Calculated properties

With r2SCAN+SOC, we obtain for orthorhombic SrLaAgS3 (Pnma) a VB spin splitting of 0.00 meV, a valence-band spin-splitting constant of 0.00 eV Å, a conduction-band spin splitting of 0.00 meV and a spin-splitting parameter α of the conduction band of 0.00 eV Å.
With r2SCAN+SOC, we obtain for AsPSe4 (C2/c) a VB spin splitting of 0.00 meV, a valence-band spin-splitting constant of 0.00 eV Å, a conduction-band spin splitting of 0.00 meV and a spin-splitting parameter α of the conduction band of 0.00 eV Å.
Calculations on tetragonal Tl2ReOCl5 (I4mm) with r2SCAN+SOC yield a VB spin splitting of 0.00 meV and a conduction-band spin splitting of 0.00 meV.
With r2SCAN+SOC, we obtain for C11H12N2O9 (P-1) a VB spin splitting of 0.00 meV, a valence-band spin-splitting constant of 0.00 eV Å, a conduction-band spin splitting of 0.00 meV and a spin-splitting parameter α of the conduction band of 0.00 eV Å.
Calculations on RbBi2(SeO3)F5 (P21/c) with r2SCAN+SOC yield a VB spin splitting of 0.00 meV, a valence-band spin-splitting constant of 0.00 eV Å, a conduction-band spin splitting of 0.00 meV and a spin-splitting parameter α of the conduction band of 0.00 eV Å.
Calculations on tetragonal BaGe2As2 (P42mc) with r2SCAN+SOC yield a VB spin splitting of 0.00 meV and a conduction-band spin splitting of 13 meV.
Calculations on AlNS2Cl6 (P21/m) with r2SCAN+SOC yield a VB spin splitting of 0.00 meV, a valence-band spin-splitting constant of 0.00 eV Å, a conduction-band spin splitting of 0.00 meV and a spin-splitting parameter α of the conduction band of 0.00 eV Å.
With r2SCAN+SOC, we obtain for triclinic bismuth orthoniobate a VB spin splitting of 0.00 meV, a valence-band spin-splitting constant of 0.00 eV Å, a conduction-band spin splitting of 0.00 meV and a spin-splitting parameter α of the conduction band of 0.00 eV Å.
Calculations on monoclinic K3YIn2O6 (C2/m) with r2SCAN+SOC yield a VB spin splitting of 0.00 meV, a valence-band spin-splitting constant of 0.00 eV Å, a conduction-band spin splitting of 0.00 meV and a spin-splitting parameter α of the conduction band of 0.00 eV Å.
Calculations on monoclinic La2ScAlO6 (P21/c) with r2SCAN+SOC yield a VB spin splitting of 0.00 meV, a valence-band spin-splitting constant of 0.00 eV Å, a conduction-band spin splitting of 0.00 meV and a spin-splitting parameter α of the conduction band of 0.00 eV Å.
With r2SCAN+SOC, we obtain for SrMg3SnN4 (Cm) a VB spin splitting of 0.00 meV, a conduction-band spin splitting of 0.00 meV and a spin-splitting parameter α of the conduction band of 0.05 eV Å.
Calculations on tetragonal Mg2ZnWN4 (I-42m) with r2SCAN+SOC yield a VB spin splitting of 39 meV, a conduction-band spin splitting of 8 meV and a spin-splitting parameter α of the conduction band of 0.29 eV Å.
With r2SCAN+SOC, we obtain for triclinic C20H18O2 (P-1) a VB spin splitting of 0.00 meV, a valence-band spin-splitting constant of 0.00 eV Å, a conduction-band spin splitting of 0.00 meV and a spin-splitting parameter α of the conduction band of 0.00 eV Å.
Calculations on monoclinic Al(OH)2At·2H2O (C2/c) with r2SCAN+SOC yield a VB spin splitting of 0.00 meV, a valence-band spin-splitting constant of 0.00 eV Å, a conduction-band spin splitting of 0.00 meV and a spin-splitting parameter α of the conduction band of 0.00 eV Å.
Calculations on SrHgCl6 (P-1) with r2SCAN+SOC yield a VB spin splitting of 0.00 meV, a valence-band spin-splitting constant of 0.00 eV Å, a conduction-band spin splitting of 0.00 meV and a spin-splitting parameter α of the conduction band of 0.00 eV Å.
With r2SCAN+SOC, we obtain for triclinic C16H14ClNO4 (P-1) a VB spin splitting of 0.00 meV, a valence-band spin-splitting constant of 0.00 eV Å, a conduction-band spin splitting of 0.00 meV and a spin-splitting parameter α of the conduction band of 0.00 eV Å.
With r2SCAN+SOC, we obtain for monoclinic C6H6CuIN2O (P21/c) a VB spin splitting of 0.00 meV, a valence-band spin-splitting constant of 0.00 eV Å, a conduction-band spin splitting of 0.00 meV and a spin-splitting parameter α of the conduction band of 0.00 eV Å.
With r2SCAN+SOC, we obtain for monoclinic SrCaCe2As4 (P2/m) a VB spin splitting of 0.00 meV, a valence-band spin-splitting constant of 0.00 eV Å, a conduction-band spin splitting of 0.00 meV and a spin-splitting parameter α of the conduction band of 0.00 eV Å.
With r2SCAN+SOC, we obtain for rhombohedral La2GeTe (R3m) a VB spin splitting of 6 meV, a valence-band spin-splitting constant of 0.60 eV Å, a conduction-band spin splitting of 5 meV and a spin-splitting parameter α of the conduction band of 0.54 eV Å.
With r2SCAN+SOC, we obtain for orthorhombic Li7N2Br (Cmmm) a VB spin splitting of 0.00 meV, a valence-band spin-splitting constant of 0.00 eV Å, a conduction-band spin splitting of 0.00 meV and a spin-splitting parameter α of the conduction band of 0.00 eV Å.
With r2SCAN+SOC, we obtain for rhombohedral Cs2RbAl3F12 (R-3m) a VB spin splitting of 0.00 meV, a valence-band spin-splitting constant of 0.00 eV Å, a conduction-band spin splitting of 0.00 meV and a spin-splitting parameter α of the conduction band of 0.00 eV Å.
Calculations on K2Zn2AsP (P-6m2) with r2SCAN+SOC yield a VB spin splitting of 0.00 meV and a conduction-band spin splitting of 0.00 meV.
With r2SCAN+SOC, we obtain for tetragonal Zn3BeO4 (I-42m) a VB spin splitting of 0.00 meV and a conduction-band spin splitting of 0.00 meV.
With r2SCAN+SOC, we obtain for triclinic C6H12N4OS (P-1) a VB spin splitting of 0.00 meV, a valence-band spin-splitting constant of 0.00 eV Å, a conduction-band spin splitting of 0.00 meV and a spin-splitting parameter α of the conduction band of 0.00 eV Å.